Mg2Ge2N3Cl3 (R3) was studied in SevenNet-0 (machine-learned potential), where its unit-cell volume (hexagonal axes, Z = 3) equals 464.7 Å³.
Within DFT-PBEsol, BaCaH4 (Pmn21) is found to have a unit cell volume (12 atoms) of 173.6 Å³.
Within DFT-r2SCAN, TlSnSbBr6 (P312) is found to have a unit-cell volume of 343.7 Å³ and a number of atoms in the cell of 9.
LaSc2O4I (P4/mmm) was studied in DFT (LDA) (remark: doubtful: the cell isn't fully relaxed), where its unit-cell volume equals 129.3 Å³ and its number of formula units Z equals 1.
Within DFT-r2SCAN, BaLaB12 (Fm-3m) is found to have a unit cell volume (56 atoms) of 594.2 Å³.
HfSH2 (R-3m) was studied in SCAN+rVV10, where its cell volume V (hexagonal axes) equals 281.1 Å³ and its number of atoms in the cell equals 24.
TiWO5 (P-1) was studied in DFT-HSE06, where its cell volume V (14 atoms) equals 156.8 Å³.
Within DFT-r2SCAN, MoPt2Au (P4/mmm) is found to have a volume of the conventional unit cell (Z = 1) of 63.20 Å³.